Calculated properties

When hexagonal LuF<sub>3</sub> (P6<sub>3</sub>/m, no. 176) is calculated with PBEsol+U, the volume of the unit cell is 100.3 Å³, the number of formula units Z is 2 and the volume per atom is 12.54 Å³.